We ran DFT (r2SCAN) on Ag2Zn [I4/mmm] and found that its unit cell volume (Z = 2) is 96.84 Å³.

We ran DFT (r2SCAN) on Fe5Ga [No. 65] and found that its unit cell volume is 145.1 Å³, its number of formula units Z is 2 and its volume per atom is 12.09 Å³.

We ran rev-vdW-DF2 on Cd2TeS [No. 123] and found that its unit cell volume is 99.59 Å³ and its number of atoms in the cell is 4.

When FeCo2Ru5 [Cmmm] is calculated with DFT (r2SCAN) (remark: not the ground state; doubtful), the unit cell volume (Z = 2) is 202.0 Å³.